At the r2SCAN+rVV10 level, RbTl<sub>2</sub>PaTe<sub>4</sub> (P2/m, #10) shows a calculated least direct gap with spin-orbit coupling of 0.49 eV.
At the r2SCAN level, LaSbO<sub>3</sub> (R3m, #160) shows a calculated least direct gap with spin-orbit coupling of 3.99 eV.